Ni8GaAs2 [Immm]
functional: r²SCAN
plasma frequency: 3.53 eV
rms Fermi velocity ⟨v_F²⟩^(1/2): 3.40 ×10⁵ m/s
product of resistivity and mean free path: 14.2 ×10⁻¹⁶ Ω m²
smallest intraband plasma frequency: 3.00 eV
highest plasma frequency ω_p in any direction: 4.08 eV
product of resistivity and electron mean free path along the most favourable axis: 10.9 ×10⁻¹⁶ Ω m²

tetragonal Sc2Zr2SbAs [#107]
functional: r²SCAN
plasma frequency: 3.40 eV
rms Fermi velocity ⟨v_F²⟩^(1/2): 3.11 ×10⁵ m/s
product of resistivity and mean free path: 14.9 ×10⁻¹⁶ Ω m²
smallest intraband plasma frequency: 2.38 eV
highest plasma frequency ω_p in any direction: 3.81 eV
product of resistivity and electron mean free path along the most favourable axis: 11.8 ×10⁻¹⁶ Ω m²

Co6Ge2Si [Amm2]
functional: r²SCAN
plasma frequency: 2.16 eV
rms Fermi velocity ⟨v_F²⟩^(1/2): 2.17 ×10⁵ m/s
product of resistivity and mean free path: 23.7 ×10⁻¹⁶ Ω m²
smallest intraband plasma frequency: 1.34 eV
highest plasma frequency ω_p in any direction: 3.23 eV
product of resistivity and electron mean free path along the most favourable axis: 10.7 ×10⁻¹⁶ Ω m²

hexagonal CaPdZn [#189]
functional: r²SCAN
plasma frequency: 4.54 eV
rms Fermi velocity ⟨v_F²⟩^(1/2): 6.88 ×10⁵ m/s
product of resistivity and mean free path: 17.3 ×10⁻¹⁶ Ω m²
smallest intraband plasma frequency: 4.45 eV
highest plasma frequency ω_p in any direction: 4.59 eV
product of resistivity and electron mean free path along the most favourable axis: 16.9 ×10⁻¹⁶ Ω m²

monoclinic La2RhAgGa [#11]
functional: r²SCAN
plasma frequency: 2.86 eV
rms Fermi velocity ⟨v_F²⟩^(1/2): 3.13 ×10⁵ m/s
product of resistivity and mean free path: 20.9 ×10⁻¹⁶ Ω m²
smallest intraband plasma frequency: 2.45 eV
highest plasma frequency ω_p in any direction: 3.18 eV
product of resistivity and electron mean free path along the most favourable axis: 17.7 ×10⁻¹⁶ Ω m²

Sc2CuAg [Fm-3m]
functional: r²SCAN
plasma frequency: 5.25 eV
rms Fermi velocity ⟨v_F²⟩^(1/2): 5.49 ×10⁵ m/s
product of resistivity and mean free path: 10.1 ×10⁻¹⁶ Ω m²

Sr2Cu4AlSi3 [P-4m2]
functional: r²SCAN
plasma frequency: 5.35 eV
rms Fermi velocity ⟨v_F²⟩^(1/2): 7.05 ×10⁵ m/s
product of resistivity and mean free path: 12.6 ×10⁻¹⁶ Ω m²
smallest intraband plasma frequency: 4.83 eV
highest plasma frequency ω_p in any direction: 5.59 eV
product of resistivity and electron mean free path along the most favourable axis: 11.2 ×10⁻¹⁶ Ω m²

cubic Zr4Pd2N [#227]
functional: r²SCAN
plasma frequency: 2.04 eV
rms Fermi velocity ⟨v_F²⟩^(1/2): 2.09 ×10⁵ m/s
product of resistivity and mean free path: 26.2 ×10⁻¹⁶ Ω m²

tetragonal Pd4Cu4Au [#139]
functional: r²SCAN
plasma frequency: 6.41 eV
rms Fermi velocity ⟨v_F²⟩^(1/2): 6.86 ×10⁵ m/s
product of resistivity and mean free path: 9.01 ×10⁻¹⁶ Ω m²
smallest intraband plasma frequency: 6.21 eV
highest plasma frequency ω_p in any direction: 6.79 eV
product of resistivity and electron mean free path along the most favourable axis: 8.03 ×10⁻¹⁶ Ω m²

orthorhombic Sc3Au [#71]
functional: r²SCAN
plasma frequency: 3.49 eV
rms Fermi velocity ⟨v_F²⟩^(1/2): 3.84 ×10⁵ m/s
product of resistivity and mean free path: 16.7 ×10⁻¹⁶ Ω m²
smallest intraband plasma frequency: 2.46 eV
highest plasma frequency ω_p in any direction: 4.32 eV
product of resistivity and electron mean free path along the most favourable axis: 12.3 ×10⁻¹⁶ Ω m²

hexagonal Cr2AsSe [#187]
functional: r²SCAN
plasma frequency: 2.59 eV
rms Fermi velocity ⟨v_F²⟩^(1/2): 4.73 ×10⁵ m/s
product of resistivity and mean free path: 36.2 ×10⁻¹⁶ Ω m²
smallest intraband plasma frequency: 2.36 eV
highest plasma frequency ω_p in any direction: 3.00 eV
product of resistivity and electron mean free path along the most favourable axis: 28.7 ×10⁻¹⁶ Ω m²

CuAgZn [C2/m]
functional: r²SCAN
plasma frequency: 8.80 eV
rms Fermi velocity ⟨v_F²⟩^(1/2): 12.7 ×10⁵ m/s
product of resistivity and mean free path: 8.29 ×10⁻¹⁶ Ω m²
smallest intraband plasma frequency: 8.57 eV
highest plasma frequency ω_p in any direction: 8.92 eV
product of resistivity and electron mean free path along the most favourable axis: 7.98 ×10⁻¹⁶ Ω m²

monoclinic Sc4PNS2 [#10]
functional: r²SCAN
plasma frequency: 3.75 eV
rms Fermi velocity ⟨v_F²⟩^(1/2): 5.11 ×10⁵ m/s
product of resistivity and mean free path: 18.7 ×10⁻¹⁶ Ω m²
smallest intraband plasma frequency: 3.39 eV
highest plasma frequency ω_p in any direction: 4.03 eV
product of resistivity and electron mean free path along the most favourable axis: 16.5 ×10⁻¹⁶ Ω m²

tetragonal CaLaIn2 [#123]
functional: r²SCAN
plasma frequency: 4.21 eV
rms Fermi velocity ⟨v_F²⟩^(1/2): 6.12 ×10⁵ m/s
product of resistivity and mean free path: 17.9 ×10⁻¹⁶ Ω m²
smallest intraband plasma frequency: 4.14 eV
highest plasma frequency ω_p in any direction: 4.36 eV
product of resistivity and electron mean free path along the most favourable axis: 15.4 ×10⁻¹⁶ Ω m²

cubic Ba4Cu6F19 [#197]
functional: r2SCAN+U
plasma frequency: 0.42 eV
rms Fermi velocity ⟨v_F²⟩^(1/2): 0.63 ×10⁵ m/s
product of resistivity and mean free path: 188 ×10⁻¹⁶ Ω m²
degree of transport spin polarisation: -100 %

tetragonal Co4Ni4Rh [#139]
functional: r²SCAN
plasma frequency: 5.93 eV
rms Fermi velocity ⟨v_F²⟩^(1/2): 3.99 ×10⁵ m/s
product of resistivity and mean free path: 7.89 ×10⁻¹⁶ Ω m²
smallest intraband plasma frequency: 5.76 eV
highest plasma frequency ω_p in any direction: 6.01 eV
product of resistivity and electron mean free path along the most favourable axis: 7.81 ×10⁻¹⁶ Ω m²